Simulation summary

ScNi2B2C [I4/mmm] was studied in PBEsol with the coupling to phonons, where its Sommerfeld coefficient γ equals 15.36 mJ/(mol K²). cubic Laves phase CaRh2 was studied in PBEsol with the coupling to phonons, where its Sommerfeld coefficient γ equals 24.53 mJ/(mol K²).